Q: What does r2SCAN give for TiPt2Au (P4/nmm, #129)?
A: The crystallographic density D_x is 16.83 g cm⁻³, the formation energy with respect to competing phases is 36 meV per atom, the energy of cohesion is 5.58 eV per atom and the Fermi-level density of states is 0.48 per eV per atom.

Task: estimate the r2SCAN result for YScSe3 (Pnma, #62).
Answer: crystallographic density D_x 5.07 g cm⁻³, formation energy with respect to competing phases 22 meV per atom and energy of cohesion 5.21 eV per atom

Task: estimate the r2SCAN result for Na3Li6Ba2Mg2 (P6/mmm).
Answer: crystallographic density D_x 1.74 g cm⁻³, formation energy with respect to competing phases 116 meV per atom, energy of cohesion 1.46 eV per atom and Fermi-level density of states 0.61 per eV per atom

Q: What does r2SCAN+rVV10 give for SrPb2I6 (P-31m)?
A: The crystallographic density D_x is 5.38 g cm⁻³ and the energy of cohesion is 3.01 eV per atom.

Task: estimate the r2SCAN result for Cu2Pt3O8 (C2/m).
Answer: crystallographic density D_x 9.48 g cm⁻³, formation energy with respect to competing phases 82 meV per atom, energy of cohesion 4.24 eV per atom and Fermi-level density of states 0.34 per eV per atom

Task: estimate the r2SCAN result for Li2MgZr2Cd (P3m1, #156).
Answer: crystallographic density D_x 4.14 g cm⁻³, formation energy with respect to competing phases 123 meV per atom, energy of cohesion 2.88 eV per atom and Fermi-level density of states 0.73 per eV per atom

Q: What does PBEsol give for TiMoAl2 (I4/mmm, #139)?
A: The crystallographic density D_x is 5.407 g cm⁻³, the mean NN distance is 2.718 Å, the lattice parameter along the a axis is 3.844 Å, the unit-cell parameter c is 8.222 Å and the ⟨d⟩ from the Mo site to its 12 NNs is 2.782 Å.

Task: estimate the r2SCAN result for FeBe3 (Pm-3m, #221).
Answer: crystallographic density D_x 4.03 g cm⁻³, energy of cohesion 4.18 eV per atom and Fermi-level density of states 0.191 per eV per atom

Q: What does r2SCAN give for CaAuF7 (P-1)?
A: The crystallographic density D_x is 5.11 g cm⁻³, the formation energy with respect to competing phases is -30 meV per atom and the energy of cohesion is 3.40 eV per atom.

Q: What does r2SCAN give for CoFeVO4 (Imma, #74)?
A: The crystallographic density D_x is 5.26 g cm⁻³, the formation energy with respect to competing phases is -5 meV per atom and the energy of cohesion is 5.55 eV per atom.

Task: estimate the r2SCAN result for Ba3Sr4Pd (I4/m, #87).
Answer: crystallographic density D_x 3.46 g cm⁻³, energy of cohesion 2.31 eV per atom and Fermi-level density of states 0.89 per eV per atom

Q: What does r2SCAN give for Pd3Zn4 (R-3m, #166)?
A: The crystallographic density D_x is 9.86 g cm⁻³, the formation energy with respect to competing phases is 38 meV per atom, the energy of cohesion is 3.09 eV per atom and the Fermi-level density of states is 0.24 per eV per atom.

Task: estimate the r2SCAN+rVV10 result for ScCu2 (I4/mmm, #139).
Answer: crystallographic density D_x 6.50 g cm⁻³, formation energy with respect to competing phases -5 meV per atom, energy of cohesion 4.40 eV per atom and Fermi-level density of states 0.36 per eV per atom

Task: estimate the r2SCAN+rVV10 result for CaPdSi (P2_1/c, #14).
Answer: crystallographic density D_x 5.00 g cm⁻³, formation energy with respect to competing phases 6 meV per atom, energy of cohesion 4.64 eV per atom and Fermi-level density of states 0.38 per eV per atom

Task: estimate the r2SCAN+rVV10 result for WO2F (P4/mmm, #123) (NSP calculation).
Answer: crystallographic density D_x 6.82 g cm⁻³, energy of cohesion 6.09 eV per atom and Fermi-level density of states 0.33 per eV per atom

Task: estimate the r2SCAN+rVV10 result for Na2ZnTiSe4 (I-42m, #121) (NSP calculation).
Answer: crystallographic density D_x 4.35 g cm⁻³ and energy of cohesion 3.60 eV per atom

Q: What does r2SCAN give for BaH(BH4) (P6_3mc, #186)?
A: The crystallographic density D_x is 3.35 g cm⁻³, the formation energy with respect to competing phases is -16 meV per atom and the energy of cohesion is 3.36 eV per atom.

Task: estimate the r2SCAN+rVV10 result for LiInSi2As4 (I-4, #82).
Answer: crystallographic density D_x 4.38 g cm⁻³, formation energy with respect to competing phases -2 meV per atom and energy of cohesion 3.58 eV per atom

When SrCO3 (Pnma) is measured, the density is 3.72 g/cm³ (strontianite, specific gravity).
Task: estimate the PBE result for strontianite (SrCO3) (Pnma).
Answer: crystallographic density D_x 3.65 g cm⁻³, formation energy with respect to competing phases -391 meV per atom and energy of cohesion 6.06 eV per atom

Q: What does PBE give for RuCl2F2 (R-3, #148)?
A: The crystallographic density D_x is 3.41 g cm⁻³, the formation energy with respect to competing phases is 29 meV per atom and the energy of cohesion is 3.48 eV per atom.

Q: What does PBE give for Ba2SeS (R-3m)?
A: The crystallographic density D_x is 4.58 g cm⁻³, the formation energy with respect to competing phases is 4 meV per atom and the energy of cohesion is 4.46 eV per atom.

Measurements on Hf2InC (P63/mmc) find a density of 11.57 g/cm³ (theoretical density from lattice parameters).
Task: estimate the r2SCAN result for hafnium indium carbide MAX phase.
Answer: crystallographic density D_x 11.42 g cm⁻³ and Fermi-level density of states 0.24 per eV per atom

As measured, SnF4 (I4/mmm) has a cohesive energy of 3.69 eV per atom (heats of formation). As measured, SnF4 (tetragonal, I4/mmm) has a density of 4.78 g/cm³.
Task: estimate the r2SCAN result for SnF4 (stannic fluoride) (R3m, #160).
Answer: crystallographic density D_x 5.37 g cm⁻³, formation energy with respect to competing phases 49 meV per atom and energy of cohesion 3.93 eV per atom

Q: What does r2SCAN give for Pd3Cu2Ge4 (P6_3/mmc, #194)?
A: The crystallographic density D_x is 8.61 g cm⁻³, the formation energy with respect to competing phases is 142 meV per atom, the energy of cohesion is 4.09 eV per atom and the Fermi-level density of states is 0.40 per eV per atom.